* tetragonal InRuNi2B (space group P4/mmm, No. 123): r²SCAN imaginary part of the dielectric constant due to interband transitions at 3 eV 9.0, imaginary part of the dielectric constant due to interband transitions at 5 eV 7.8
* ordered zincblende In0.5Ga0.5As, migration of the P_As–Va_As pair, singly positive: RPA+ on r2SCAN's orbitals (remark: r2SCAN's gap at that k-point is only 0.44 eV in one structure, and the RPA is unsure at small gaps; this method missed its lab check) energy barrier for diffusion within the (0 0 1) plane 2.46 eV
* tetragonal Pt2Rh5 (107) surface (space group I4/mmm, No. 139): r²SCAN electron work function 5.31 eV
* monoclinic Sr3Tl2Br8 (space group C2/m, No. 12): HSE06 calculated band-gap energy 4.86 eV
* trigonal BiMg2CaP (space group P3m1, No. 156): r2SCAN+rVV10 shifted to the HSE06 gap calculated E_onset − Eg 0.63 eV, direct-transition absorption onset at α = 10 × 10⁴ cm⁻¹ 2.21 eV, direct contribution to the absorption coefficient at 589 nm 2.5 per μm, theoretical maximum power conversion efficiency of a 0.5 μm thick solar cell from direct absorption 18.7 %
* triclinic AlB12H12 (space group P-1, No. 2): r2SCAN+rVV10 mean atomic volume 9.0 Å³/atom
* tetragonal CoTa4Nb5 (space group P4/mmm, No. 123): GGA-PBEsol lattice constant a 3.234 Å, unit-cell parameter c 16.07 Å, calculated density 12.32 g/cm³, average nearest-neighbor distance ⟨dNN⟩ 2.776 Å
* tetragonal In2TeS4 (space group I4/m, No. 87): EV93 calculated band-gap energy 1.94 eV